Simulation summary

With r²SCAN, we obtain for In2Ga3P4Sb [R3m, #160] (uniaxial [11-20] strain of -1.5%) an average volume per atom of 23.9 Å3/atom.
Calculations on BaMn2Ge2 [I4/mmm, #139] with r²SCAN yield an occupation n_5p per Ba atom of 6.0, a band center ε_5p − EF of occupied Ba states of -13.52 eV, an occupation n_3d per Mn atom of 5.5, a band center ε_3d − EF of occupied Mn states of -3.38 eV, an occupation n_4s per Ge atom of 1.6 and a band center ε_4s − EF of occupied Ge states of -8.65 eV.
With r²SCAN, we obtain for Hf2ON2 [P1, #1] a G-modulus of 109 GPa, a Young's modulus (Y) of 281 GPa, a Poisson ratio of 0.29, a crystallographic density Dx of 10.5 g/cm^3, a K of 225 GPa and a universal anisotropy index (5G_V/GR + KV/KR − 6) of 0.03.
Calculations on a substitutional F impurity at the O site (F(O)) in SrSeO3 [P21/c, #14] (Wyckoff 4e, fractional coordinates (0.1, 0.66, 0.6), defect formation energy minimized over allowed chemical potentials) with r²SCAN+rVV10 with HSE06 band edges yield a formation energy in the +1 charge state with the Fermi level at the valence band maximum of -0.97 eV and a formation energy in the -1 charge state with the Fermi level at the valence band maximum of 4.38 eV.
With HSE, we obtain for BiInSeS2 [P21/m, #11] a computed energy gap of 1.95 eV.
Calculations on IZO glass (In:Zn = 65:35) with r²SCAN+rVV10 (remark: a learned potential made the glass) yield a Cahill–Pohl κ_min at 300 K of 0.88 W/m-K, a Cahill–Pohl κ_min in the high-temperature limit of 0.97 W/m-K, a longitudinal sound velocity of 4.89 km/s and a vT of 2.38 km/s.
With GGA-PBEsol, we obtain for a neutral Cu vacancy (site 2 of 3) in Sr2Cu4AlGe3 [P-4m2] (30-atom cell) a DOS near EF (about ±0.4 eV) of 0.441 states/eV per atom.
With PET-OMat-S (machine-learned potential), we obtain for AgI3 [R-3m] an elastic constant C11 of 19.67 GPa, an elastic constant C12 of 12.15 GPa, an elastic constant C13 of 18.24 GPa, an elastic constant C33 of 82.92 GPa and an elastic constant C44 of 0.02 GPa.
Calculations on SrO2 [Cmce] (temperature: 600, bands: hse06, doping: 21) with r²SCAN's bands fitted to HSE06's (with spin-orbit coupling) yield a band gap Eg used in the calculation (HSE06 including spin–orbit interaction, overlap counted as negative) of 5.36 eV.
Calculations on CsK(OH)I [P21/m, #11] with r²SCAN+rVV10 yield a hole eff. mass (b direction) of 0.56 m_e and a mh* (∥ c) of 4.0 m_e.
With r²SCAN, we obtain for Fe7Sn [I4/mmm, #139] a DOS near EF (about ±0.2 eV) of 0.517 states/eV per atom, an electron spin polarization in an energy window around EF of -34.59 % and a max. atomic spin moment ms of 2.721 μB.
Calculations on FeCo4Ge3 [P4/mmm, #123] with PET-OMat-S (machine-learned potential) (remark: without LO-TO splitting) yield a highest optical phonon frequency at Γ of 255 cm-1.